First-principles data

When PtAu (Cmmm) is calculated with DFT (PBEsol), the volume of the unit cell (4 atoms) is 64.40 Å³.

When TiPd2NiSi4 (Pm) is calculated with MACE-MPA-0 (machine-learned potential), the unit cell volume is 114.5 Å³ and the number of formula units Z is 1.

We ran DFT (r2SCAN) on Mn3Pd (P63/mmc) and found that its unit cell volume (8 atoms) is 117.4 Å³ and its volume per atom is 14.67 Å³.

When Nb2CTi (R-3m) is calculated with DFT (r2SCAN), the cell volume (hexagonal axes, 12 atoms) is 181.7 Å³.

When Ni2Al5 (P63/mmc) is calculated with DFT (r2SCAN), the unit cell volume is 388.4 Å³, the number of atoms in the cell is 28 and the volume per atom is 13.87 Å³.

When Li4O (I41/amd) is calculated with DFT (r2SCAN), the cell volume V (Z = 4) is 231.4 Å³.

When Li2CdI4 (P-42m) is calculated with DFT (PBEsol), the cell volume V is 247.9 Å³, the number of formula units Z is 1 and the volume per atom is 35.41 Å³.

We ran DFT (r2SCAN) on Sc2MnFe2 (Pmmn) and found that its unit cell volume is 167.9 Å³ and its number of atoms in the cell is 10.

We ran MS1 on Ta5VSi2 (P-4m2) and found that its unit-cell volume (8 atoms) is 126.5 Å³ and its volume per atom is 15.81 Å³.

We ran DFT (r2SCAN) on Y2CrMoCSi2 (Cm) and found that its conventional cell volume (14 atoms) is 234.0 Å³.

When magnesium tellurite (P21/c) is calculated with DFT (PBE), the conventional cell volume is 301.6 Å³, the number of formula units Z is 4 and the volume per atom is 15.08 Å³.

When Na2Ni3Se4 (Fddd) is calculated with r²SCAN+rVV10, the conventional cell volume is 1428 Å³ and the number of formula units Z is 8.

We ran SevenNet-l3i5 (machine-learned potential) on Ag2AcLaSe4 (P2/m) and found that its unit cell volume (8 atoms) is 214.5 Å³ and its volume per atom is 26.82 Å³.

When InGaO3 (R-3) is calculated with DFT (PBEsol), the unit cell volume (hexagonal axes, 30 atoms) is 335.9 Å³.

When disilicon dinitride oxide (Cmc21) is calculated with AM05, the unit cell volume is 237.8 Å³ and the number of formula units Z is 4.

When Zn3S2Se (P3m1) is calculated with DFT (PBEsol), the volume of the unit cell is 243.6 Å³, the number of atoms in the cell is 12 and the volume per atom is 20.30 Å³.